Crystal & Symmetry & System & Functional & Remark & Result \\
\hline
KTlCdF$_6$ & P312, No. 149 & - & r2SCAN & - & distance to the convex hull 53 meV/atom; cohesion energy 3.42 eV atom⁻¹; density 4.75 g/cm3; formation energy with SOC -2.373 eV atom⁻¹ \\
Mg$_6$ZrO$_8$ & Fm$\bar{3}$m, No. 225 & conduction-band electrons & HSE06+SOC & - & peak thermoelectric power factor per relaxation time at 300 K for a thermopower magnitude of 100 μV/K or more 2.4 ×10¹⁰ W/(m K² s) \\
K2AuP & Cmcm & Au on K's site & r2SCAN+rVV10 with HSE06 band edges & - & number of unpaired electrons in the 0 charge state 0.00; number of unpaired electrons in the -1 charge state 1; number of unpaired electrons in the -2 charge state 0.00 \\
orthorhombic V$_2$B$_3$ (010)/zinc-blende AlSb (110) interface & - & - & r2SCAN+rVV10 & this method failed a lab check: work of separation & ideal work of separation 2.75 J m⁻² \\
BiSc6S4 & Cmcm & (130) surface, ending in half a plane of Bi over Sc & r2SCAN & - & displacement of surface bismuth atoms away from the middle of the slab 0.28 Å \\
Cs$_3$Np$_3$SnS$_8$ & R$\bar{3}$m, No. 166 & - & r2SCAN+rVV10 & - & DOS at the Fermi level 0.32 per eV per atom \\
Sr2PtGa & R3m & - & r2SCAN, with independent particles & - & film extinction coefficient at 248 nm 1.20; n (film, λ = 248 nm) 1.30 \\
Sc$_2$Zn & Cmcm, No. 63 & - & r2SCAN & - & average QTAIM charge of Sc 1.09 e; average QTAIM charge of Zn -1.76 e \\
TmAu & Cmcm, No. 63 & - & r2SCAN & - & ε$_2$^inter(0.5 eV) 62; ε$_2$^inter(0.75 eV) 51; ε$_2$^inter(1 eV) 41; ε$_2$^inter(1.25 eV) 37; ε$_2$^inter(1.5 eV) 25; ε$_2$^inter(2 eV) 15 \\
Fe$_2$RuSi & Pmmm, No. 47 & - & r2SCAN & - & per-atom electron population of the occupied Fe(3d) states 6.7; band center ε_3d − E$_F$ of occupied Fe states -2.74 eV; per-atom electron population of the occupied Ru(4d) states 7.6; band center ε_4d − E$_F$ of occupied Ru states -3.27 eV; per-atom electron population of the occupied Si(3p) states 2.9; band center ε_3p − E$_F$ of occupied Si states -4.87 eV \\
BaCuP & P6$_3$/mmc, No. 194 & - & r2SCAN & - & per-atom electron population of the occupied Ba(5p) states 6.0; band center ε_5p − E$_F$ of occupied Ba states -13.71 eV; per-atom electron population of the occupied Cu(3d) states 9.8; band center ε_3d − E$_F$ of occupied Cu states -3.06 eV; per-atom electron population of the occupied P(3p) states 4.7; band center ε_3p − E$_F$ of occupied P states -2.72 eV \\
cubic ScPd$_3$ (100) contact to perovskite CaSnO$_3$ (010) & - & - & r2SCAN+rVV10 with HSE06 band edges & this method failed a lab check: a barrier's change between two metals on one substrate & Schottky barrier Φ$_n$ 0.545 eV; Schottky barrier Φ$_p$ 3.66 eV \\
NbF4 & I4/mmm & +3% biaxial strain in the (001) plane & HSE06+D3(BJ) & - & volume 14.2 Å3/atom \\
N$_2$S$_4$O$_2$ & P$\bar{1}$, No. 2 & - & r2SCAN+rVV10 & - & effective electron mass at 11° to the a direction 1.5 mₑ; effective electron mass at 15° to the c direction 2.5 mₑ; electron effective mass at 6° from the normal to the ac plane 34 mₑ \\
Hf2TeSe & P-6m2 & - & AM05 & - & volume 20.4 Å3/atom \\
Cu2InAlSeS3 & P1 & Bi on S's site & r2SCAN, against HSE06's band edges & - & donor transition level below the conduction band minimum 1.15 eV; E$_A$ − E$_V$ 1.50 eV; energy separation between the deepest defect level and the nearest band edge 0.72 eV \\